Calculated properties

crystal, functional, remark, harmonic vibrational heat capacity per unit mass at 100 K [kJ/(kg K)], harmonic vibrational heat capacity per unit mass at 150 K [kJ/(kg K)], harmonic vibrational heat capacity per unit mass at 200 K [kJ/(kg K)], harmonic vibrational heat capacity per unit mass at 250 K [kJ/(kg K)], harmonic vibrational heat capacity per unit mass at 300 K [kJ/(kg K)], harmonic vibrational heat capacity per unit mass at 400 K [kJ/(kg K)]
amorphous Al46Pb23Ge16Zr15 oxide, r2SCAN+rVV10, a learned potential made the glass, 0.176, 0.258, 0.323, 0.375, 0.414, 0.468